crystal  symmetry  system  functional  conduction-band effective mass [mₑ]
SnSr₃Li₄GeN₆  No. 8  -  AM05  0.28
Cs2RbAgCl4  Cmcm  -  r2SCAN+rVV10  0.55
GaAlSb₂O₈  No. 3  -  DFT-PBEsol  0.24
Ca₂H₃I  No. 164  -  DFT-r2SCAN  0.75
RbGeI3  Pnma  -  r2SCAN+rVV10  0.51
Mg₄PbS₃Se₂  No. 44  on the lattice of PbCd4S3Se2  DFT-HSE06  1.33
Fr₂SeCl₄  No. 139  -  r2SCAN+rVV10  1.10
GaSeS  No. 2  -  rVV10  0.17